Simulation summary

Crystal & Space group & Theory & Efficiency η of a metalens zone (λ = 633 nm) [%] \\
\hline
rhombohedral TiMo(PO4)3 & R3c & Meep, on r2SCAN with the gap of HSE06 & 12.5 \\